At the r2SCAN shifted to the HSE06 gap level, Sr$_2$Cu$_2$HfSe$_5$ (strontium copper hafnium selenide) in C2/m shows a calculated onset above band gap of 0.25 eV, an onset of direct absorption at 10 per μm of 2.53 eV, a direct absorption at 589 nm of 2.7 per μm and an efficiency of an ideal solar cell 0.5 μm thick by direct absorption of 20.4 %.
At the r2SCAN+rVV10 shifted to the HSE06 gap level, Na3TbY2Te6 in C2/m (remark: 4f levels left out) shows a calculated onset above band gap of 1.06 eV, an onset of direct absorption at 10 per μm of 2.97 eV, a direct absorption at 589 nm of 0.00 per μm and an efficiency of an ideal solar cell 0.5 μm thick by direct absorption of 3.6 %.
According to r2SCAN+rVV10 shifted to the HSE06 gap, Cs$_2$GeI$_2$Br$_2$ in I4/mmm has a calculated onset above band gap of 0.00 eV, an onset of direct absorption at 10 per μm of 1.64 eV, a direct absorption at 589 nm of 15 per μm and an efficiency of an ideal solar cell 0.5 μm thick by direct absorption of 33.2 %.
At the r2SCAN+rVV10 shifted to the HSE06 gap level, C$_{18}$H$_{16}$Br$_2$N$_4$ in P2$_1$/c shows a calculated onset above band gap of 0.36 eV, an onset of direct absorption at 10 per μm of 2.94 eV and a direct absorption at 589 nm of 0.00 per μm.